r2SCAN+U shifted to the HSE06 gap run on YCoW2O8 in P2 finished: computed absorption onset energy minus bandgap = 0.10 eV, direct absorption edge (α = 10 μm⁻¹) = 3.98 eV, α_dir(589 nm) = 5.7 per μm, ideal solar cell efficiency for a 0.5 μm thick absorber with direct absorption only = 28.3 %
DFT (r2SCAN) run on Y2Bi12PtRuO24 in R-3 finished: magnetic moment per atom = 0.00 μ_B/atom
r2SCAN+rVV10 run on Ti2CoNiSi2 in Pmc21, neutral Co-on-Ni antisite, 24-atom cell, from the pure elements (remark: doubtful: it includes the strain energy of another functional's geometry) finished: energy of formation = 0.27 eV
DFT-LDA run on Mo₂CoNi₂Si₄ in P3̄m1, (101̄0) face, 6.5 Å film (remark: doubtful: it includes the strain energy of another functional's geometry) finished: E_surf = 2.17 J m⁻²